Computed values

* tetragonal MnNiGa₂ (#123): DFT-r2SCAN energy above hull 96 meV/atom, cohesive energy 3.64 eV/atom, states at Fermi level 0.54 per eV per atom, unenhanced Sommerfeld coefficient 5.08 mJ/(mol K²), density 8.13 g/cm³